- C49 HfSi2, single arsenic impurity atom: r2SCAN meta-GGA (remark: it replaces Si; with a chemical potential of 0.0 eV for the replaced atom) solution energy relative to the elemental solute 0.27 eV
- Mg5Pd2 (P63/mmc), dilute Si solute: r2SCAN meta-GGA (remark: it replaces Mg; with a chemical potential of -0.11 eV for the replaced atom) solution energy relative to the elemental solute -0.52 eV
- orthorhombic Sr2AuN (Cmcm), single silicon impurity atom: r2SCAN meta-GGA (remark: it replaces Sr; with a chemical potential of -0.72 eV for the replaced atom) solution energy relative to the elemental solute -2.79 eV
- type-I clathrate Ba4Si23, single gallium impurity atom: r2SCAN meta-GGA (remark: it replaces Si; with a chemical potential of 0.0 eV for the replaced atom) solution energy relative to the elemental solute -0.84 eV
- Sr2IrO4 (I41/acd), dilute B solute on O's site: r2SCAN meta-GGA (remark: with a chemical potential of -1.63 eV for the replaced atom) solution energy relative to the elemental solute 0.73 eV
- CsCl-type ScAu, single copper impurity atom: r2SCAN meta-GGA (remark: it replaces Au; with a chemical potential of -1.28 eV for the replaced atom) solution energy relative to the elemental solute -0.17 eV
- HfMn6Sn6 (P6/mmm), dilute Cu solute: r2SCAN meta-GGA (remark: it replaces Mn; with a chemical potential of -0.1 eV for the replaced atom) solution energy relative to the elemental solute 0.25 eV
- cubic Cu9In4 (P-43m), single sulfur impurity atom: r2SCAN meta-GGA (remark: it replaces Cu; with a chemical potential of 0.0 eV for the replaced atom) solution energy relative to the elemental solute 0.44 eV